Computed values

Formula & Symmetry & System & Method & Remark & Magnetic moment [μB per atom] \\
\hline
V5Ge3 & I4/mcm & - & DFT (r2SCAN) & - & 0.00 \\
CrBr3 (chromium tribromide) & - & isolated sheet, biaxially strained in plane by +1.5% & DFT (PBEsol) & - & 0.75 \\
Li3Cr2TcO6 & C2/m & - & r2SCAN+rVV10 & - & 0.00 \\
NaLi2(NO3)3 & C2/c & - & DFT (r2SCAN) & - & 0.00 \\
(NH4)2PdCl4 & P422 & - & HSE06+D3 & - & 0.00 \\
NiAuO2 & P63/mmc & - & DFT (r2SCAN) & - & 0.25 \\
KMoO3 & Pm-3m & - & DFT (r2SCAN) & the magnetic order is undecided & 0.03 \\
CdSiO3 (cadmium metasilicate) & C2/c & - & DFT (r2SCAN) & - & 0.00 \\
Mn(NH3)Te & P21/m & - & r2SCAN+rVV10 & - & 0.00 \\
Rb2NaIrBr6 & P-3m1 & - & DFT (r2SCAN) & - & 0.00 \\
NH4Se2Cl3 & P-1 & - & r2SCAN+D4 & - & 0.00 \\
CuMoTe2Cl & P-3m1 & - & r2SCAN+rVV10 & - & 0.00 \\
pyrochlore gadolinium zirconate & - & - & DFT (r2SCAN) & - & 0.00 \\
SbSBr (antimony sulfobromide) & Pnma & - & r2SCAN+rVV10 & - & 0.00 \\
CsBaCl3 & I4/mcm & - & r2SCAN+rVV10 & - & 0.00 \\
Fe2TiO6 & P3 & - & DFT (r2SCAN) & - & 0.00 \\
BiClF2 & R3m & - & vdW-DF-cx & - & 0.00 \\
Fe2P2O7 (ferrous pyrophosphate) & P-1 & - & r2SCAN+U & - & 0.00 \\
NaCuS2 & P4/nmm & - & DFT (r2SCAN) & - & 0.00 \\
Na2Bi2Sc3F17 & P-1 & - & r2SCAN+rVV10 & - & 0.00 \\
Lu2TaC2 & R-3m & - & r2SCAN+rVV10 & - & 0.00 \\
BaAlGeBi & I4/mmm & - & DFT (r2SCAN) & - & 0.00 \\
Ba2PCl & R-3m & - & r2SCAN+rVV10 & - & 0.00 \\
BC & P63mc & - & DFT (PBE) & - & 0.00 \\
BaAg2SiS4 & I-42m & - & r2SCAN+rVV10 & - & 0.00 \\
KNaGa2Se4 & I422 & - & r2SCAN+rVV10 & - & 0.00 \\
YPt2Au & P4/mmm & - & DFT (r2SCAN) & - & 0.00 \\
Sr3SnTe4 & Fmm2 & - & r2SCAN+rVV10 & - & 0.00 \\
ScCl3 & R-3 & - & r2SCAN+D4 & - & 0.00 \\
Ba2TiVS6 & P-3m1 & - & DFT (r2SCAN) & - & 0.00 \\
BaZrSi3O9 (barium zirconium silicate) & P-6c2 & - & DFT (r2SCAN) & - & 0.00 \\
NaMgBi & P-62m & - & DFT (r2SCAN) & - & 0.00 \\